First-principles data

With r2SCAN+rVV10, we obtain for Ba$_{3}$Pd$_{2}$Sb$_{4}$(010) (C2/m, monoclinic) (outermost layer Ba$_{3}$Pd$_{2}$Sb$_{4}$, subsurface Ba$_{3}$Pd$_{2}$Sb$_{4}$) an E$_{vac}$ − E$_{F}$ of 3.46 eV.
Calculations on MnFeP$_{4}$O$_{12}$ (manganese iron cyclotetraphosphate) (C2/c, monoclinic) with r2SCAN+U yield an energy above hull (E$_{hull}$) of 0.0 meV per atom and a mass density of 3.18 g/cm^3.
Calculations on Sc$_{3}$Bi$_{2}$Te (C2/c, monoclinic) with PBEsol yield a volume of 25.6 A^3/atom.
With r2SCAN, we obtain for Y6SbAs2P3 (C2/m) a ratio of absorption cross-section to particle volume for a small sphere suspended in water at wavelengths of 400 to 700 nm of 12 μm²/μm³ and a ratio of absorption cross-section to particle volume for a small sphere suspended in water at wavelengths of 700 to 1350 nm of 4.4 μm²/μm³.
Calculations on GdBr2F (P63/mmc) with r2SCAN+rVV10 yield a zz component of the Gd electric-field-gradient tensor in its principal axis system of 15.6 ×10²¹ V/m², an electric field gradient asymmetry η at the gadolinium nucleus of 0.00, a size of the Gd NMR quadrupolar coupling C$_{Q}$ of 480 MHz, a max. NQR freq. (Gd) of 240 MHz, a zz component of the Br electric-field-gradient tensor in its principal axis system of 1.76 ×10²¹ V/m² and an electric field gradient asymmetry η at the bromine nucleus of 0.00.
Calculations on Hf3FeCo8 (R3m) with r2SCAN yield a net magnetization of 0.95 T and a Fermi-level spin polarization of -32 %.
With HISS, we obtain for AlAu$_{3}$ (Pm$\bar{3}$m, cubic) a N(E) within ~0.2 eV of E$_{F}$ of 0.248 states/eV per atom and a mean Fermi velocity ⟨v$_{F}$⟩ of 13.63 10⁵ m/s.
With HSE06, we obtain for ZnGe(PO$_{4}$)$_{2}$ (C2/m, monoclinic) a calculated band gap E$_{g}$ of 5.14 eV.
With r2SCAN, we obtain for Zr5Ir2In4 (Pbam) a plasma frequency of 2.87 eV, a √⟨v_F²⟩ of 5.17 ×10⁵ m/s, a ρλ of 32.6 ×10⁻¹⁶ Ω m², a minimum plasma frequency of 1.36 eV, an ω$_{p}$,max of 4.46 eV and a ρ$_{0λ}$ along the best axis of 14.3 ×10⁻¹⁶ Ω m².
Calculations on Ba$_{5}$Si$_{2}$N$_{6}$ (P2$_{1}$2$_{1}$2$_{1}$, orthorhombic) with r2SCAN yield a closest Si–N contact distance of 1.75 Å and a closest Ba–N contact distance of 2.61 Å.
With PBEsol, we obtain for RhPtAl2 (Fm-3m) (wavelength: 633, thickness: 10) a smallest eigenvalue of the plasma frequency tensor of 6.50 eV, a ratio of the second-largest to the largest principal plasma energy of 1, a reflectance (633 nm) of 48 %, a plasmonic figure of merit −ε′/ε″ at 633 nm of 0.34, a L* colour parameter of 67 and an a* (CIE 1976 L*a*b*) of 12.
Calculations on Bi$_{2}$Sb$_{2}$S$_{3}$ (R$\bar{3}$m, rhombohedral) with rVV10 (remark: without LO-TO splitting) yield a maximum zone-center phonon frequency (no LO-TO splitting) of 232 cm⁻¹.
With r2SCAN, we obtain for S in place of Si at the interface of MoSi2(110) on Si(001) (0.56×10¹⁴ per cm²) (remark: an idealized interface; this method failed its lab check) an E$_{seg}$ (from bulk Si) of -2.53 eV, an E$_{seg}$ (relative to bulk MoSi$_{2}$) of -2.61 eV and a ΔSBH for electrons (doped − undoped) of -0.11 eV.
With r2SCAN+rVV10, we obtain for Mg$_{3}$TeO$_{5}$ (P2$_{1}$/m, monoclinic) an E$_{f}$ of -2.39 eV atom⁻¹.
Calculations on BaMgAgAs2 (I-4m2) with r2SCAN yield a mean Bader charge on barium atoms of 1.36 e, a mean Bader charge on magnesium atoms of 1.60 e, a mean Bader charge on silver atoms of -0.24 e and a mean Bader charge on arsenic atoms of -1.36 e.
Calculations on P on Ga's site in GaAl3P4 (P-43m) with r2SCAN with HSE06 band edges yield a (+2/+1) double donor level above the valence band of 1.14 eV, a (+2/+1) double donor level below the conduction band of 1.18 eV, a (+1/0) donor level above the valence band of 1.54 eV, a (+1/0) donor level below the conduction band of 0.78 eV, a (0/−1) acceptor level above the valence band of 2.14 eV and a (0/−1) acceptor level below the conduction band of 0.18 eV.
Calculations on MgRh$_{4}$Sn$_{2}$ (R$\bar{3}$m, rhombohedral) with r2SCAN yield a N(E$_{F}$) of 0.37 per eV per atom.
With r2SCAN, we obtain for Zr$_{2}$TiO$_{6}$ (Pbcn, orthorhombic) a high-frequency dielectric constant ε$_{∞}$ of 5.42, a lowest Γ-point optical vibrational wavenumber of 71 cm⁻¹ and a wavenumber of the highest vibrational mode at the Brillouin zone center with TO–LO splitting of 844 cm⁻¹.
With PBEsol, we obtain for a sheet of Zr2TiS6 an electron affinity χ of 5.60 eV.
With r2SCAN, we obtain for Mg$_{8}$AgSn$_{2}$ (C2/m, monoclinic) a N(E$_{F}$) of 0.32 per eV per atom.
With r2SCAN, we obtain for MgTiIrGa (F$\bar{4}$3m, cubic) a Ti 3d orbital occupancy per atom of 3.0, a DOS-weighted average of E − E$_{F}$ over occupied Ti 3d states of -2.10 eV, an Ir 5d orbital occupancy per atom of 8.2, a DOS-weighted average of E − E$_{F}$ over occupied Ir 5d states of -3.07 eV, a Ga 4s orbital occupancy per atom of 1.3 and a DOS-weighted average of E − E$_{F}$ over occupied Ga 4s states of -7.35 eV.
Calculations on Cu2FeSe4 (Imma) with r2SCAN yield a volume of 19.8 A^3/atom.
With HSE06+SOC, we obtain for holes in Bi2Ge2O7 (C2/m) a peak relaxation-time-normalized power factor at room temperature of 8.2 ×10¹⁰ W/(m K² s), a peak relaxation-time-normalized power factor at 600 K of 21 ×10¹⁰ W/(m K² s) and a peak relaxation-time-normalized power factor at 900 K of 33 ×10¹⁰ W/(m K² s).
With HSE06, we obtain for ZnSnF$_{6}$ (zinc hexafluorostannate) (R$\bar{3}$, rhombohedral) a lattice thermal conductivity along the a axis at room temperature from the Boltzmann transport equation with HSE06 of 2.86 W/m-K, a lattice thermal conductivity κ$_{b}$ at room temperature from HSE06 BTE calculations of 2.86 W/m-K, a c-axis lattice thermal conductivity at room temperature from the Boltzmann transport equation with HSE06 of 3.77 W/m-K, a mean free path above which phonons carry half of the heat at room temperature (Boltzmann transport, HSE06) of 8.9 nm, an average isotopically pure lattice thermal conductivity at room temperature (BTE, HSE06) of 3.17 W/m-K and a 4ph share of the total scattering rate of heat-carrying phonons at room temperature (HSE06 phonon BTE) of 18.4 %.